[rMS-RPBEl] AuSO4 in I-4 (remark: doubtful: it relaxed to a cell whose proportions differ from the given one's by over 8%): conventional cell volume (12 atoms) = 181.4 Å³, volume per atom = 15.12 Å³
[EAM (force field)] W-Au compound WAu4 in R-3m, #166: unit cell volume (hexagonal axes) = 258.2 Å³, number of formula units Z = 3, volume per atom = 17.22 Å³
[r²SCAN+rVV10] Mg5P2ON6 in Cmc21, #36: volume of the unit cell (Z = 4) = 605.9 Å³
[rev-vdW-DF2] GdRu2 in P63/mmc: volume of the unit cell = 212.8 Å³, number of atoms in the cell = 12
[r²SCAN] Zn2CO4 in Pnma, #62: volume of the conventional unit cell = 262.1 Å³, number of formula units Z = 4
[PET-OMat-S+D3(BJ) (machine-learned potential)] lanthanum scandium oxide LaScO3 in R-3, #148: cell volume (hexagonal axes) = 428.0 Å³, number of atoms in the cell = 30, volume per atom = 14.27 Å³
[r²SCAN] sodium scandium silicide NaScSi in P4/nmm, #129: cell volume = 155.3 Å³, number of formula units Z = 2, volume per atom = 25.88 Å³
[PET-OMat-S (machine-learned potential)] BiAl3AsSb in P3m1, #156: unit cell volume = 173.7 Å³, number of formula units Z = 1
[r²SCAN] alpha-Sr3P2O8 in R-3m: unit-cell volume (hexagonal axes, 39 atoms) = 498.7 Å³
[MACE-MPA-0 (machine-learned potential)] potassium lanthanum tantalum oxide KLa2TaO6 in P4mm, #99: unit cell volume (Z = 1) = 156.6 Å³
[PET-OMat-S (machine-learned potential)] Ca-Mg-Au compound CaMg2Au3 in P4/mmm, #123: cell volume (6 atoms) = 119.8 Å³
[r²SCAN] magnesium rhodium germanide MgRh2Ge in Fm-3m, #225: volume of the unit cell = 221.6 Å³, number of atoms in the cell = 16